DFT results

PNF2 in Cmc21 | DFT (r2SCAN) | powder SHG coefficient: 0.91 pm/V | maximum second-order NLO coefficient d for co-polarized fundamental and SH waves: 2.15 pm/V | Miller δ: 0.425 pm/V